Simulation summary

Formula; Method; Cell volume (Z = 8) [Å³]; Volume per atom [Å³]
spinel MnV2O4; CHGNet 0.3.0 (machine-learned potential); 657.2; 11.74